Computed values

RhRuBa2Si2 (P-4m2, tetragonal) was studied in r2SCAN+rVV10, where its R at λ = 450 nm equals 42 %, its R at λ = 550 nm equals 30 %, its R at λ = 633 nm equals 34 % and its R at λ = 650 nm equals 38 %.